TiVCrAl (F-43m)
functional: hybrid HSE06, quasi-harmonic to first order
orientationally averaged CLTE at T = 300 K calculated with HSE06: 9.4 ppm/°C
mean αL (HSE06, 300–1000 K): 10.2 ppm/°C
mode-averaged Gruneisen parameter ⟨γ⟩ from HSE06 at T = 300 K: 1.38
(∂P/∂T)_V at 300 K (HSE06): 3.34 MPa/K

Ca3PbTl2 (Cmmm)
functional: r2SCAN meta-GGA
real part of the relative permittivity at 633 nm: -11
dielectric loss factor ε″ at 633 nm wavelength: 6.6